Calculated properties

FeCuFrF6 (No. 1) by DFT-HSE06 → largest sphere-integrated Fe moment magnitude 4.10 Bohr magnetons, largest sphere-integrated Cu moment magnitude 0.83 Bohr magnetons, largest sphere-integrated F moment magnitude 0.12 Bohr magnetons
V2LiRb3Cl9 (No. 12) by r²SCAN+U+rVV10 → largest local spin moment inside an integration sphere 2.11 Bohr magnetons
C28H32CdN2O4P2S4 (No. 2) by r²SCAN+rVV10 → C45 -1.2 GPa, C46 -0.2 GPa, C56 -1.1 GPa
Mo2Ti2S5Te3 (No. 156), uniaxial [1-100] strain of +2.25%, laterally clamped by HSE06+D3(BJ) → calculated energy gap 0.00 eV
CaRa2Te3 (No. 164) by r²SCAN+rVV10 → mean atoms-in-molecules (AIM) basin volume for Ra 33.9 Å3, mean atoms-in-molecules (AIM) basin volume for Ca 15.9 Å3, mean atoms-in-molecules (AIM) basin volume for Te 55.2 Å3
Dy2B4C (Immm), holes by r²SCAN + spin-orbit coupling (remark: The undoped crystal's own electrons and holes change the coefficient by 10 μV/K or more up to 10²¹ per cm³ at 300 K, up to 10²¹ at 600 K and up to 10²¹ at 900 K, and the second set's often at heavier doping and lower temperature too. Those values, of which some even have their sign reversed, hang on the overlap, and on giving electrons and holes the same relaxation time. r2SCAN can close a real gap) → Seebeck coefficient S at T = 600 K and doping concentration 1e+18 cm⁻³ -7 uV/K, Seebeck coefficient S at T = 600 K and doping concentration 1e+19 cm⁻³ -7 uV/K, Seebeck coefficient S at T = 600 K and doping concentration 1e+20 cm⁻³ -7 uV/K, Seebeck coefficient S at T = 600 K and doping concentration 1e+21 cm⁻³ -9 uV/K
W4Ta (No. 166) by r²SCAN+rVV10 (remark: doubtful: it includes the strain energy of another functional's geometry) → formation energy from the elements -0.07 eV per atom
galena (PbS) (Fm-3m) by r²SCAN0 → formation energy from the elements -0.66 eV per atom [experiment: formation enthalpy = -100.4 kJ/mol (298 K)]
Zr3SnPb2O9 (No. 65) by DFT-r2SCAN (remark: doubtful) → direction-averaged hole mass m_h (harmonic mean) 0.643 mₑ
PuMgK2O6 (No. 225) by DFT-r2SCAN → net magnetic moment μ 0.00 μB per atom
La3Y3Al22 (Cm) by DFT-r2SCAN → La-5d N(E_F) per eV per La atom 0.35, La-4f N(E_F) per eV per La atom 0.13, Y-4d N(E_F) per eV per Y atom 0.37, Al-3p N(E_F) per eV per Al atom 0.18
amorphous Ge–Te–Se (26 at.% Ge, 67 at.% Te and 7 at.% Se) by r²SCAN+rVV10 (remark: a learned potential made the glass; this method failed its lab check; its conductivities tend to be low) → κ at room temperature in the Allen-Feldman model 0.127 W/m·K, thermal diffusivity α at room temperature 0.108 mm²/s